LDA predicts that Al3 Cu1 P2 Se2 [P-4m2, no. 115] (remark: doubtful) has an electron effective mass of 0.40 m_0. r²SCAN with spin–orbit coupling predicts that Au6 Sc5 Ti1 [Immm, no. 71] has a spin magnetization of 0.11 T. r²SCAN predicts that hexagonal YGaO3 [P6_3cm, no. 185] has a hull distance of 38 meV atom⁻¹, a cohesive energy of the solid of 6.09 eV per atom and a theoretical density of 5.58 g/cm3. r²SCAN with HSE06 band edges gives Ni at the Ge position in Ge1 O5 Sr3 [P4/ncc, no. 130] (remark: further charges may be stable) a PL band width W(300 K) for hole capture by the -2 state of 0.65 eV.